Formula; Symmetry; Case; Theory; Result
PtNiC6N6; Fm-3m; -; DFT-PBEsol; largest local magnetic moment (spin contribution) 1.552 Bohr magnetons
Eu2H3Cl; P-3m1; +0.8% biaxial strain in the (0001) plane; DFT-r2SCAN; "largest local magnetic moment (spin contribution) 6.756 Bohr magnetons; total energy per atom referenced to zero strain 0.683 meV/atom; direction-averaged in-plane stress σ_ip (positive for tension) 0.859 GPa"